Within EAM (force field), Pd2PtAu2Ag [Amm2] is found to have a unit cell volume (Z = 2) of 189.7 Å³.
VB2O4 [Pccn] was studied in r2SCAN+U, where its unit cell volume (56 atoms) equals 467.6 Å³.
Within DFT-LDA, In4PAs2Sb [R3m, rhombohedral] is found to have a unit cell volume (hexagonal axes) of 678.9 Å³ and a number of formula units Z of 3.
MgIn2GeN4 [I-42m] was studied in HSE, where its volume of the conventional unit cell equals 216.2 Å³ and its number of formula units Z equals 2.
Within PET-MAD-S 1.6 (machine-learned potential), calcium aluminum germanide (CaAl2Ge2) [P-3m1, trigonal] is found to have a cell volume V (Z = 1) of 107.8 Å³.
Within PBE+U, the Gd-Ag-Ga-Al compound GdAg3Ga6Al [R-3c, rhombohedral] is found to have a unit-cell volume (hexagonal axes, 66 atoms) of 1259 Å³.
Within r²SCAN, lithium zinc aluminum fluoride (LiZnAlF6) [P-31c, trigonal] is found to have a cell volume (Z = 2) of 190.1 Å³.
Within GGA-PBE, LiSc3Al3Si2 [Amm2] is found to have a cell volume V of 317.9 Å³ and a number of atoms in the cell of 18.